Computed values

Calculations on V₆Mo₅As [#71] with r2SCAN yield a mean imaginary dielectric constant ε₂ due to interband transitions at wavelengths of 800 to 2500 nm of 64. Calculations on C₅H₄P₂O₃Se₂ [#2] with rVV10 (remark: doubtful: the cell isn't fully relaxed; without LO-TO splitting) yield a maximum zone-center phonon frequency (no LO-TO splitting) of 2342 cm-1. With HSE06, we obtain for Mg₃Al [#69] a calculated VBM–CBM gap of 0.00 eV. Calculations on CePaN₂Te [#107] with r2SCAN shifted to the HSE06 gap yield a n∞ of 3.00, an ε∞ of 8.98, a zero-frequency electronic birefringence Δn(0) of 0.082, a Δn at 589 nm of 0.606 and a lowest photon energy with direct absorption coefficient α_dir ≥ 1 μm⁻¹ of 1.77 eV. With r2SCAN, we obtain for Pd₂Ag₄Au₃ [#12] an ε″ (interband, 3 eV) of 8.6 and an ε″ (interband, 5 eV) of 4.5. Calculations on a N-on-O substitution in CaTiTeO₆ [#149] with DD-RSH-CAM yield a trap level Et − Ev (+/0) of 2.62 eV, a donor ionization energy (+/0) of 3.39 eV, an acceptor ionization energy (0/-) of 3.86 eV and a trap depth Ec − Et (0/-) of 2.14 eV. With HSE06, we obtain for the (010) surface of Gd2MoO6 [C2/c] (ending in 2 O over 2 O, 2 O and 3 Gd, from the bulk band edges) an E_vac − E_CBM of 4.23 eV. With r2SCAN+rVV10, we obtain for a CaIn₂P₂(0001)/CrCl₃(0001) stack an ideal work of separation (W_sep) of 0.67 J m-2 and a shortest nearest-neighbour distance across the interface of 2.62 angstrom. Calculations on monoclinic NiCo₂Se₄ with r2SCAN + spin-orbit coupling yield an orbital magnetic moment of nickel with spins along the b axis of 0.048 μ_B. Calculations on an O–Hf defect pair (Oᵢ–Hf_Zr) in m-ZrO₂ with r2SCAN yield a trap level Et − Ev (2+/0) of 0.25 eV and a trap level Et − Ev (0/2-) of 1.64 eV. With r2SCAN+rVV10, we obtain for Rb₂IrCl₄F₂ [#12] a magnetic moment of 0.11 μ_B/atom. With PBEsol, we obtain for Sn₃Si₆C [#44] a compression modulus of 80 GPa. With r2SCAN shifted to the HSE06 gap, we obtain for Na₃PaTi₂S₆ [#12] a RI at 589 nm (vibration direction 31° from b) of 2.12, a refractive index (589 nm, 9° from c) of 2.35 and a refractive index at 589 nm in a direction 31° from the a axis of 3.47. With r2SCAN with HSE06 band edges, we obtain for a Sb-on-Ge substitution in ordered Ge₀.₅Si₀.₅S₂ [#82] (in the growth environment that most promotes this defect) a ΔEf(q = +1) with the Fermi energy at the VBM of -0.66 eV, a ΔEf(q = 0) with the Fermi energy at the VBM of 1.16 eV and a ΔEf(q = -1) with the Fermi energy at the VBM of 3.31 eV. Calculations on a HfSiO₄(101)/BeTe(110) stack with r2SCAN+rVV10 yield an ideal work of separation (W_sep) of 0.512 J m-2, a shortest nearest-neighbour distance across the interface of 1.52 angstrom and an interface dipole potential of -0.682 eV. Calculations on a Cu–C defect pair (Cu_Ga–C_As) in GaAs with HSE06 (remark: C_As–Cu_Ga(0) may not be converged) yield a pair binding energy for p-type limit, EF = Ev (energy cost of separating the pair) of -0.26 eV and a pair binding energy for neutral pair from neutral constituents (energy cost of separating the pair) of -0.26 eV. Calculations on Fr2KMn2F7 [I4/mmm] with r2SCAN+U shifted to the HSE06 gap yield a n∞ of 1.56, an ε∞ of 2.45, an index of refraction at 589 nm of 1.58, a zero-frequency electronic birefringence Δn(0) of 0.001, a Δn at 589 nm of 0.001 and an Abbe's number of 70. Calculations on Cs₂SrYbAs₂ [#115] with r2SCAN+rVV10 yield a principal component of the electric field gradient at the cesium site of -2.82 ×10²¹ V/m², a Cs-site field-gradient asymmetry parameter of 0.03, an absolute value of eQV_zz/h at the cesium nucleus of 0.234 MHz, a highest pure quadrupole resonance frequency of cesium of 0.050 MHz, a principal component of the electric field gradient at the strontium site of 4.67 ×10²¹ V/m² and a Sr-site field-gradient asymmetry parameter of 0.00. Calculations on LaAcN2 [R-3m] with r2SCAN yield a formation energy per atom of -1.39 eV/atom. Calculations on Sr₇ZrN₆ [#60] with r2SCAN yield a principal component of the electric field gradient at the zirconium site of 7.72 ×10²¹ V/m², a Zr-site field-gradient asymmetry parameter of 0.16, an absolute value of eQV_zz/h at the zirconium nucleus of 32.9 MHz and a highest pure quadrupole resonance frequency of zirconium of 9.81 MHz. Calculations on PdPt₃Cu₆ [#11] with r2SCAN yield a g(EF) of 0.43 per eV per atom. Calculations on KAsSe₂ [#9] with optB86b-vdW yield a length of lattice vector a of 7.752 angstrom, a cell length b of 10.398 angstrom, a c of 12.709 angstrom and an angle β between lattice vectors a and c of 108.79 degrees. Calculations on Ba6Cu2Al [Immm] with r2SCAN yield a magnetic moment of 0.01 μ_B/atom. Calculations on CsMg₂P₃O₁₀ [#60] with r2SCAN shifted to the HSE06 gap yield a lowest photon energy with direct absorption coefficient α_dir ≥ 1 μm⁻¹ of 7.96 eV, a calculated optical absorption onset relative to Eg of 1.12 eV, a lowest photon energy with direct absorption coefficient α_dir ≥ 10 μm⁻¹ of 8.90 eV, an α_direct at λ = 589 nm of 0.00 per μm and an ideal solar conversion efficiency of a 0.5 micron thick PV cell without phonon-assisted absorption of 0.0 %. Calculations on Cu at an interstitial site in a-Al₅₀N₅₀ (at.%) (site average, EF = Ev, relative to fcc Cu metal) with r2SCAN (remark: the same calculation in HSE06 failed its lab check in oxides; a learned potential made the glass) yield a ΔHf of the defect, charge state +2 of 0.97 eV, a ΔHf of the defect, charge state +1 of 0.95 eV, a ΔHf of the defect, charge state 0 of 3.22 eV and a ΔHf of the defect, charge state -1 of 5.38 eV. Calculations on amorphous Sb30Ga23Te47 with r2SCAN+rVV10 (remark: a learned potential made the glass; this method failed its lab check; its conductivities tend to be low) yield an Allen–Feldman (AF) thermal conductivity at room temperature of 0.149 W/m-K and a thermal diffusivity D at room temperature of 0.122 mm²/s. With r2SCAN+rVV10, we obtain for Sr5Mo2N7 [P-1] a self-trapped hole level depth of 0.76 eV and a self-trapping energy for holes of 0.334 eV. With HSE06, we obtain for the Sr 3d5/2 core level of SrCuO2 [Cmcm] a binding energy relative to the valence band maximum of 130.07 eV. Calculations on holes in Na₂CaP₂O₇ [#2] with r2SCAN + spin-orbit coupling (remark: The holes are so heavy that they may hop rather than move in bands, which the calculation assumes) yield a maximum power factor divided by relaxation time at room temperature of 6.7 ×10¹⁰ W/(m K² s), a maximum power factor divided by relaxation time at 600 K of 6.2 ×10¹⁰ W/(m K² s) and a maximum power factor divided by relaxation time at 900 K of 5.8 ×10¹⁰ W/(m K² s). With r2SCAN, we obtain for Bi₃TiO₇ [#20] a magnetic moment of 0.03 μ_B/atom. With r2SCAN, we obtain for Sc₃Ni₂Zn₃ [#189] an absolute value of eQV_zz/h at the nickel nucleus of 26.4 MHz, a highest pure quadrupole resonance frequency of nickel of 13.2 MHz, a principal component of the electric field gradient at the zinc site of 6.31 ×10²¹ V/m², a Zn-site field-gradient asymmetry parameter of 0.66, an absolute value of eQV_zz/h at the zinc nucleus of 18.6 MHz and a highest pure quadrupole resonance frequency of zinc of 5.21 MHz. Calculations on ThPt₂Ge₂ [#129] with r2SCAN (remark: has imaginary modes) yield a most imaginary phonon frequency of -50 cm-1 and a maximum phonon frequency of 247 cm-1.